Calculations on Cu6Sr2As3 (No. 189) with r²SCAN yield an unscreened intraband plasma energy of 2.57 eV, a lowest principal unscreened plasma frequency of 0.97 eV, a first (lowest) plasmon energy of 14.07 eV, a solar energy absorption of an opaque layer of 57 %, a VLT (10 nm film) of 35 % and a hyperbolic spectral bandwidth Δ(ħω) of 0.46 eV.
Calculations on TiTa2Si (Cmcm) with r²SCAN yield an unscreened intraband plasma energy of 2.86 eV, a lowest principal unscreened plasma frequency of 2.47 eV, a first (lowest) plasmon energy of 19.57 eV, a solar energy absorption of an opaque layer of 43 %, a VLT (10 nm film) of 20 % and a hyperbolic spectral bandwidth Δ(ħω) of 0.00 eV.
With r²SCAN, we obtain for Al2Pd3Y3 (No. 193) an unscreened intraband plasma energy of 3.23 eV, a lowest principal unscreened plasma frequency of 2.48 eV, a first (lowest) plasmon energy of 13.40 eV, a plasmonic quality factor −ε_1/ε_2 at 633 nm of 0.23, a solar energy absorption of an opaque layer of 42 % and a VLT (10 nm film) of 31 %.
Calculations on IrCoNb (No. 194) with r²SCAN yield an unscreened intraband plasma energy of 3.27 eV, a lowest principal unscreened plasma frequency of 2.81 eV, a first (lowest) plasmon energy of 14.24 eV, a solar energy absorption of an opaque layer of 42 %, a VLT (10 nm film) of 13 % and a hyperbolic spectral bandwidth Δ(ħω) of 0.00 eV.
Calculations on monoclinic barium iridate (No. 12) with r²SCAN yield an unscreened intraband plasma energy of 0.47 eV, a lowest principal unscreened plasma frequency of 0.33 eV, a solar energy absorption of an opaque layer of 74 %, a VLT (10 nm film) of 86 %, a hyperbolic spectral bandwidth Δ(ħω) of 0.39 eV and a mean ε2 over 800–2500 nm (interband only, no Drude term) of 11.
Calculations on In2Pd3Zr (No. 123) with r²SCAN yield an unscreened intraband plasma energy of 4.66 eV, a lowest principal unscreened plasma frequency of 2.72 eV, a first (lowest) plasmon energy of 12.21 eV, a plasmonic quality factor −ε_1/ε_2 at 633 nm of 0.72, a solar energy absorption of an opaque layer of 41 % and a VLT (10 nm film) of 37 %.
With r²SCAN, we obtain for Zn5Au4Ir (No. 123) an unscreened intraband plasma energy of 7.15 eV, a lowest principal unscreened plasma frequency of 6.59 eV, a plasmonic quality factor −ε_1/ε_2 at 633 nm of 1.4, a solar energy absorption of an opaque layer of 24 %, a VLT (10 nm film) of 31 % and a hyperbolic spectral bandwidth Δ(ħω) of 0.00 eV.
Calculations on Cu2YGe2 (No. 139) with r²SCAN yield an unscreened intraband plasma energy of 4.78 eV, a lowest principal unscreened plasma frequency of 4.52 eV, a first (lowest) plasmon energy of 16.02 eV, a plasmonic quality factor −ε_1/ε_2 at 633 nm of 0.07, a solar energy absorption of an opaque layer of 44 % and a VLT (10 nm film) of 30 %.
Calculations on Ir2SrSi2 (No. 129) with r²SCAN yield an unscreened intraband plasma energy of 4.12 eV, a lowest principal unscreened plasma frequency of 2.07 eV, a first (lowest) plasmon energy of 17.13 eV, a plasmonic quality factor −ε_1/ε_2 at 633 nm of 0.38, a solar energy absorption of an opaque layer of 41 % and a VLT (10 nm film) of 35 %.
With r²SCAN, we obtain for Ca3Au4Al4 (Immm) an unscreened intraband plasma energy of 4.42 eV, a lowest principal unscreened plasma frequency of 4.00 eV, a first (lowest) plasmon energy of 12.81 eV, a plasmonic quality factor −ε_1/ε_2 at 633 nm of 0.49, a solar energy absorption of an opaque layer of 38 % and a VLT (10 nm film) of 36 %.
With r²SCAN, we obtain for Ir2RuTi3 (No. 123) an unscreened intraband plasma energy of 4.82 eV, a lowest principal unscreened plasma frequency of 4.21 eV, a first (lowest) plasmon energy of 11.72 eV, a solar energy absorption of an opaque layer of 43 %, a VLT (10 nm film) of 14 % and a hyperbolic spectral bandwidth Δ(ħω) of 0.00 eV.
Calculations on Zr2P (No. 62) with r²SCAN yield an unscreened intraband plasma energy of 2.64 eV, a lowest principal unscreened plasma frequency of 2.31 eV, a first (lowest) plasmon energy of 18.30 eV, a solar energy absorption of an opaque layer of 46 %, a VLT (10 nm film) of 26 % and a hyperbolic spectral bandwidth Δ(ħω) of 0.00 eV.
Calculations on GaNi6As (No. 123) with r²SCAN yield an unscreened intraband plasma energy of 2.14 eV, a lowest principal unscreened plasma frequency of 2.08 eV, a first (lowest) plasmon energy of 18.48 eV, a plasmonic quality factor −ε_1/ε_2 at 633 nm of 0.55, a solar energy absorption of an opaque layer of 33 % and a VLT (10 nm film) of 19 %.
Calculations on HfTiInC (P-6m2) with r²SCAN yield an unscreened intraband plasma energy of 3.85 eV, a lowest principal unscreened plasma frequency of 1.85 eV, a first (lowest) plasmon energy of 14.79 eV, a solar energy absorption of an opaque layer of 48 %, a VLT (10 nm film) of 25 % and a hyperbolic spectral bandwidth Δ(ħω) of 0.00 eV.
With r²SCAN+rVV10, we obtain for yttrium tritelluride (YTe3) (No. 63) an unscreened intraband plasma energy of 5.96 eV, a lowest principal unscreened plasma frequency of 0.62 eV, a first (lowest) plasmon energy of 16.62 eV, a plasmonic quality factor −ε_1/ε_2 at 633 nm of 1.1 and a solar energy absorption of an opaque layer of 42 %.
Calculations on ZnAu2Rh (No. 123) with r²SCAN yield an unscreened intraband plasma energy of 5.59 eV, a lowest principal unscreened plasma frequency of 5.32 eV, a plasmonic quality factor −ε_1/ε_2 at 633 nm of 0.07, a solar energy absorption of an opaque layer of 39 %, a VLT (10 nm film) of 27 % and a hyperbolic spectral bandwidth Δ(ħω) of 0.00 eV.
With r²SCAN, we obtain for AuAgCa (No. 12) an unscreened intraband plasma energy of 5.08 eV, a lowest principal unscreened plasma frequency of 4.37 eV, a first (lowest) plasmon energy of 8.44 eV, a plasmonic quality factor −ε_1/ε_2 at 633 nm of 0.38, a solar energy absorption of an opaque layer of 35 % and a VLT (10 nm film) of 30 %.
With r²SCAN, we obtain for Zn6Ag5Sc (No. 71) an unscreened intraband plasma energy of 5.02 eV, a lowest principal unscreened plasma frequency of 4.63 eV, a first (lowest) plasmon energy of 11.10 eV, a plasmonic quality factor −ε_1/ε_2 at 633 nm of 0.93, a solar energy absorption of an opaque layer of 27 % and a VLT (10 nm film) of 21 %.
Calculations on Zn3NiBa (No. 63) with r²SCAN yield an unscreened intraband plasma energy of 3.60 eV, a lowest principal unscreened plasma frequency of 2.93 eV, a first (lowest) plasmon energy of 10.66 eV, a plasmonic quality factor −ε_1/ε_2 at 633 nm of 0.26, a solar energy absorption of an opaque layer of 39 % and a VLT (10 nm film) of 26 %.
With r²SCAN, we obtain for ruthenium monohydride (RuH) (No. 225) an unscreened intraband plasma energy of 8.74 eV, a first (lowest) plasmon energy of 6.77 eV, a plasmonic quality factor −ε_1/ε_2 at 633 nm of 0.61, a solar energy absorption of an opaque layer of 24 %, a VLT (10 nm film) of 15 % and a mean ε2 over 800–2500 nm (interband only, no Drude term) of 43.
Calculations on InZnIr2 (No. 225) with r²SCAN yield an unscreened intraband plasma energy of 6.47 eV, a first (lowest) plasmon energy of 18.45 eV, a solar energy absorption of an opaque layer of 41 %, a VLT (10 nm film) of 28 % and a mean ε2 over 800–2500 nm (interband only, no Drude term) of 13.
Calculations on RuLuB2 (No. 62) with r²SCAN yield an unscreened intraband plasma energy of 2.19 eV, a lowest principal unscreened plasma frequency of 2.12 eV, a first (lowest) plasmon energy of 20.79 eV, a solar energy absorption of an opaque layer of 50 %, a VLT (10 nm film) of 23 % and a hyperbolic spectral bandwidth Δ(ħω) of 0.00 eV.
With r²SCAN, we obtain for SnAg3Sr2 (No. 26) an unscreened intraband plasma energy of 2.76 eV, a lowest principal unscreened plasma frequency of 2.05 eV, a first (lowest) plasmon energy of 8.97 eV, a plasmonic quality factor −ε_1/ε_2 at 633 nm of 0.20, a solar energy absorption of an opaque layer of 43 % and a VLT (10 nm film) of 28 %.
With r²SCAN, we obtain for GaPt6Sr2Ge (No. 12) an unscreened intraband plasma energy of 3.21 eV, a lowest principal unscreened plasma frequency of 2.50 eV, a solar energy absorption of an opaque layer of 45 %, a VLT (10 nm film) of 26 %, a hyperbolic spectral bandwidth Δ(ħω) of 0.00 eV and a mean ε2 over 800–2500 nm (interband only, no Drude term) of 29.